Calculated properties

Q: What does r²SCAN give for monoclinic Al1 In1 O7 Si2 (C2)?
A: The atomic volume is 10.7 A^3/atom.

Q: What does r²SCAN+rVV10 give for R-3c Ga2O3(0001) on monolayer MoSe2 (remark: this method missed its lab check)?
A: The normal component of the film's electronic dielectric tensor is 3.94.

Task: estimate the GGA-PBEsol result for tetragonal Pd8 S1 Te1 (P-4).
Answer: atomic volume 15.5 A^3/atom

Q: What does r²SCAN+rVV10 with HSE06 band edges give for C2/m Ga2O3(100) on Pm-3m CsPbBr3(100)?
A: The VBO (Ga₂O₃ relative to CsPbBr₃) is -2.91 eV.

Q: What does r²SCAN+D4 give for the (100) tetragonal Hg2 Mg1 Se5 Zn2 surface (I-4m2) (4.2 Å film)?
A: The γ_surf is 0.36 J/m^2.

Task: estimate the r²SCAN result for orthorhombic Al3 Ge4 Ho2 (Cmce).
Answer: Ho 5d contribution to N(EF) in states per eV per Ho atom 0.34, Al 3p contribution to N(EF) in states per eV per Al atom 0.11, Ge 4s contribution to N(EF) in states per eV per Ge atom 0.033 and Ge 4p contribution to N(EF) in states per eV per Ge atom 0.14

Task: estimate the r²SCAN result for cubic Hf1 Mo2 (Fd-3m).
Answer: Hf 5d contribution to N(EF) in states per eV per Hf atom 0.40 and Mo 4d contribution to N(EF) in states per eV per Mo atom 0.41

Q: What does r²SCAN give for monoclinic As4 Ge1 Pd1 (P2₁/c)?
A: The product of resistivity and electron mean free path along the least favourable axis is 59.1 ×10⁻¹⁶ Ω m².

Task: estimate the r²SCAN result for a disordered solid solution of Co₀.₇₅Sc₀.₂₅Pt₃ (Pm-3m).
Answer: atomic volume 14.8 A^3/atom

Task: estimate the r²SCANh result for In2MoO6 (P42/mnm) (remark: without LO-TO splitting).
Answer: maximum zone-center phonon frequency (no LO-TO splitting) 833 cm⁻¹

Task: estimate the r²SCAN+rVV10 result for monoclinic In1 Se2 (C2/m).
Answer: G 15 GPa and E-modulus 39 GPa

Q: What does r²SCAN + spin-orbit coupling give for p-type carriers in orthorhombic Ge5 S1 Te4 (Imm2) (remark: The undoped crystal's own electrons and holes change the coefficient by 10 μV/K or more up to 10¹⁹ per cm³ at 600 K and up to 10¹⁹ at 900 K, and the second set's often at heavier doping and lower temperature too. Those values hang on the gap, and on giving electrons and holes the same relaxation time. r2SCAN usually makes a gap too narrow. HSE06 gives these bands a gap of 0.47 eV)?
A: The maximum S²σ/τ at 300 K is 15 ×10¹⁰ W/(m K² s), the maximum S²σ/τ at 600 K is 48 ×10¹⁰ W/(m K² s) and the maximum S²σ/τ at 900 K is 88 ×10¹⁰ W/(m K² s).

Task: estimate the r²SCAN result for tetragonal Cr1 Rh4 (I4/m) (remark: metallic, and in good metals electrons carry most of the heat).
Answer: B/G 1.67, vl 6.13 km/s, shear sound velocity 3.54 km/s, average sound velocity 3.93 km/s, Debye temperature 490 K and κph,min 1.3 W/m·K

Task: estimate the r²SCAN result for Ti3Ru3C4 (P3m1).
Answer: atomic volume 12.3 A^3/atom

Q: What does r²SCAN give for orthorhombic F6 K1 Na1 Si1 (Pnma)?
A: The formation energy per atom is -3.38 eV atom⁻¹.

Q: What does RPA+ on r²SCAN's orbitals give for H migration by the interstitial mechanism in InGaAs2 (ordered zinc-blende, charge +1)?
A: The diffusion barrier along [0 1 0] is 0.72 eV.